Computed values

| Compound | Space group | Functional | Remark | Result | observed |
|---|---|---|---|---|---|
| cubic AlPb2TaO6 | No. 225 | PBEsol | - | density 9.947 g/cm³; mean distance to the nearest neighbour 2.100 Å; lattice constant a 7.828 Å; mean distance from the Al site to its 6 nearest neighbours 1.925 Å | - |
| RbBaInP2 | C2/m | r2SCAN+rVV10 | - | density 4.20 g/cm³; cohesive energy 3.35 eV/atom | - |
| a-Se52As31Te17 | - | r2SCAN+rVV10 | a learned potential made the glass | density 4.69 g/cm³ | - |
| Ta3GaC2 | P63/mmc | r2SCAN | - | density 13.45 g/cm³; energy above competing phases -7 meV/atom; cohesive energy 7.59 eV/atom; states at Fermi level 0.08 per eV per atom | - |
| cubic WS3 | No. 204 | r2SCAN | - | density 6.077 g/cm³; mean distance to the nearest neighbour 2.354 Å; lattice constant a 8.491 Å; mean distance from the S site to its 2 nearest neighbours 2.354 Å | - |
| a-Se75Ge18Si7 | - | a learned potential | - | density 3.724 g/cm³; number density 30.194 atoms/nm³; mean coordination 2.503 | - |
| trigonal MoIr3Si5 | No. 156 | r2SCAN | - | density 9.547 g/cm³; mean distance to the nearest neighbour 2.452 Å; lattice constant a 4.017 Å; lattice constant c 10.12 Å; mean distance from the Ir site to its 8 nearest neighbours 2.484 Å | - |
| tetragonal Zr2Cu | No. 140 | r2SCAN | - | density 7.16 g/cm³; energy above competing phases 18 meV/atom; cohesive energy 5.20 eV/atom; states at Fermi level 1.29 per eV per atom | - |
| tetragonal V2WMn3 | No. 123 | r2SCAN | - | density 9.35 g/cm³ | - |
| monoclinic Li2TeO4 | No. 14 | r2SCAN+rVV10 | - | density 4.62 g/cm³; energy above competing phases 30 meV/atom; cohesive energy 4.15 eV/atom | Li2TeO4 (tetragonal, distorted inverse spinel, P4122): density = 4.48 g/cm³ (measured density) |
| a-Se63Ge24S7Te6 | - | r2SCAN+rVV10 | a learned potential made the glass | density 4.101 g/cm³; Young's modulus 14.027 GPa; mean coordination 2.490; mean bond length 2.380 Å; formation energy -0.138 eV/atom | - |
| monoclinic Mg3Cd5SbN | No. 8 | r2SCAN | - | density 6.67 g/cm³; energy above competing phases 35 meV/atom; cohesive energy 2.12 eV/atom; states at Fermi level 0.17 per eV per atom | - |